MgZr3PdPt2In2 (Amm2) was studied in DFT (r2SCAN), where its mean Bader basin volume (Mg) equals 5.8 Å³, its mean Bader basin volume (Zr) equals 15.1 Å³, its mean Bader basin volume (Pd) equals 25.1 Å³, its mean Bader basin volume (Pt) equals 28.4 Å³ and its mean Bader basin volume (In) equals 20.3 Å³. Within DFT (r2SCAN), AlInAu14 (Amm2) is found to have a mean Bader basin volume (Au) of 18.6 Å³, a mean Bader basin volume (In) of 14.6 Å³ and a mean Bader basin volume (Al) of 7.4 Å³. In2LiAsSe2 (I-4m2) was studied in r²SCAN+rVV10, where its mean Bader basin volume (Li) equals 3.7 Å³, its mean Bader basin volume (In) equals 22.2 Å³, its mean Bader basin volume (As) equals 32.2 Å³ and its mean Bader basin volume (Se) equals 39.5 Å³. Within DFT (r2SCAN), NbFe4Ga (F-43m) is found to have a mean Bader basin volume (Nb) of 14.6 Å³, a mean Bader basin volume (Fe) of 12.3 Å³ and a mean Bader basin volume (Ga) of 14.5 Å³. Within r²SCAN+rVV10, C4H7AsO2S2 (Fdd2) is found to have a mean Bader basin volume (C) of 7.4 Å³, a mean Bader basin volume (H) of 5.3 Å³, a mean Bader basin volume (As) of 18.9 Å³, a mean Bader basin volume (O) of 14.1 Å³ and a mean Bader basin volume (S) of 26.4 Å³. Within DFT (r2SCAN), Zr5Hf3N2 (Ibam) is found to have a mean Bader basin volume (Hf) of 21.3 Å³, a mean Bader basin volume (Zr) of 19.9 Å³ and a mean Bader basin volume (N) of 12.1 Å³. Within DFT (r2SCAN), Ge (P43212) is found to have a mean Bader basin volume (Ge) of 20.9 Å³. Within DFT (r2SCAN), Co2Sc2Si (Immm) is found to have a mean Bader basin volume (Sc) of 11.0 Å³, a mean Bader basin volume (Co) of 17.5 Å³ and a mean Bader basin volume (Si) of 19.3 Å³. Al2Pt3Zr (P63/mmc) was studied in DFT (r2SCAN), where its mean Bader basin volume (Zr) equals 13.3 Å³, its mean Bader basin volume (Pt) equals 24.2 Å³ and its mean Bader basin volume (Al) equals 5.5 Å³. Within DFT (r2SCAN), AlAgCsF6 (Pnma) is found to have a mean Bader basin volume (Cs) of 35.1 Å³, a mean Bader basin volume (Ag) of 14.6 Å³, a mean Bader basin volume (Al) of 3.0 Å³ and a mean Bader basin volume (F) of 14.1 Å³. Np2Cs3OCl10 (C2/m) was studied in r²SCAN+U, where its mean Bader basin volume (Cs) equals 39.0 Å³, its mean Bader basin volume (Np) equals 17.5 Å³, its mean Bader basin volume (O) equals 17.5 Å³ and its mean Bader basin volume (Cl) equals 34.9 Å³. Within DFT (r2SCAN), Ba4Ag5Au2 (P2/m) is found to have a mean Bader basin volume (Ba) of 28.7 Å³, a mean Bader basin volume (Ag) of 32.1 Å³ and a mean Bader basin volume (Au) of 30.9 Å³.